DFT results

DFT (r2SCAN) predicts that NaMgZnF6 (P42nm) has a distance between the nearest zinc and fluorine atoms of 1.94 angstrom, a distance between the nearest magnesium and fluorine atoms of 1.98 angstrom and a distance between the nearest sodium and fluorine atoms of 2.18 angstrom.

DFT (r2SCAN) predicts that intermetallic Y13Ru2 (#2) has a distance between the nearest yttrium and ruthenium atoms of 2.70 angstrom and a closest Y–Y contact distance of 3.56 angstrom.

r²SCAN+rVV10 predicts that C6H6N4O3Pb (P-1) has a distance between the nearest oxygen and hydrogen atoms of 0.97 angstrom, a distance between the nearest carbon and hydrogen atoms of 1.08 angstrom, a closest N–N contact distance of 1.16 angstrom, a distance between the nearest carbon and oxygen atoms of 1.26 angstrom, a distance between the nearest carbon and nitrogen atoms of 1.34 angstrom and a closest C–C contact distance of 1.39 angstrom.

DFT (r2SCAN) predicts that BaAu4Ge12 (Im-3) has a closest Ge–Ge contact distance of 2.46 angstrom, a distance between the nearest gold and germanium atoms of 2.59 angstrom and a distance between the nearest barium and germanium atoms of 3.45 angstrom.

DFT (r2SCAN) gives intermetallic Ti3Ni12Al (#123) a distance between the nearest nickel and aluminum atoms of 2.49 angstrom, a closest Ni–Ni contact distance of 2.49 angstrom and a distance between the nearest titanium and nickel atoms of 2.49 angstrom.

DFT (r2SCAN) gives the lead zinc indium oxide PbZnIn2O6 (#146) a distance between the nearest zinc and oxygen atoms of 2.04 angstrom, a distance between the nearest indium and oxygen atoms of 2.13 angstrom and a distance between the nearest lead and oxygen atoms of 2.13 angstrom.

r²SCAN+U predicts that the bismuth nickel rhodium oxide BiNiRhO6 (#102) has a distance between the nearest rhodium and oxygen atoms of 1.93 angstrom, a distance between the nearest nickel and oxygen atoms of 2.01 angstrom and a distance between the nearest bismuth and oxygen atoms of 2.10 angstrom.

DFT (r2SCAN) predicts that intermetallic IrPd3Pt12 (#123) has a distance between the nearest iridium and platinum atoms of 2.75 angstrom, a closest Pt–Pt contact distance of 2.75 angstrom and a distance between the nearest palladium and platinum atoms of 2.77 angstrom.

r²SCAN+rVV10 predicts that C10H20Cl2N4Pd (P21/c) has a distance between the nearest hydrogen and carbon atoms of 1.08 angstrom, a distance between the nearest nitrogen and carbon atoms of 1.30 angstrom, a distance between the nearest nitrogen and palladium atoms of 2.03 angstrom and a distance between the nearest palladium and chlorine atoms of 2.32 angstrom.

DFT (r2SCAN) predicts that AuVSe2 (P63/mmc) has a distance between the nearest gold and selenium atoms of 2.43 angstrom and a distance between the nearest vanadium and selenium atoms of 2.52 angstrom.

DFT (r2SCAN) gives Pd3Ga (I4/mcm) a distance between the nearest palladium and gallium atoms of 2.52 angstrom.

r²SCAN+rVV10 predicts that C16H14Cl2CuN4S2 (#14) has a distance between the nearest carbon and hydrogen atoms of 1.08 angstrom, a distance between the nearest carbon and nitrogen atoms of 1.33 angstrom, a closest C–C contact distance of 1.38 angstrom, a distance between the nearest carbon and sulfur atoms of 1.74 angstrom, a distance between the nearest copper and nitrogen atoms of 1.98 angstrom and a distance between the nearest copper and chlorine atoms of 2.25 angstrom.

r²SCAN+U predicts that NaCuAlF6 (C2/c) has a distance between the nearest aluminum and fluorine atoms of 1.79 angstrom, a distance between the nearest copper and fluorine atoms of 1.91 angstrom and a distance between the nearest sodium and fluorine atoms of 2.29 angstrom.

r²SCAN+rVV10 gives the rubidium thallium tin selenide RbTlSnSe3 (#12) a distance between the nearest tin and selenium atoms of 2.47 angstrom, a distance between the nearest thallium and selenium atoms of 3.30 angstrom and a distance between the nearest rubidium and selenium atoms of 3.31 angstrom.

DFT (r2SCAN) predicts that the barium copper silicide BaCu2Si (#160) has a closest Cu–Cu contact distance of 2.42 angstrom, a distance between the nearest copper and silicon atoms of 2.42 angstrom and a distance between the nearest barium and copper atoms of 3.17 angstrom.

r²SCAN+rVV10 gives C3H8CuN2O4 (#14) a distance between the nearest nitrogen and hydrogen atoms of 1.02 angstrom, a distance between the nearest hydrogen and carbon atoms of 1.09 angstrom, a distance between the nearest nitrogen and oxygen atoms of 1.23 angstrom, a distance between the nearest carbon and oxygen atoms of 1.41 angstrom and a distance between the nearest copper and oxygen atoms of 1.93 angstrom.